We ran r²SCAN on HoBi2O4I in P4/mmm (at 300 K) and found that its median free path (heat carriers) is 18 nm, its median speed (heat carriers) is 1.9 km/s and its median lifetime (heat carriers) is 11 ps.